Simulation summary

- HfZrPd6 (space group P4/mmm): PET-OMat-S (machine-learned potential) conventional cell volume (16 atoms) 259.1 Å³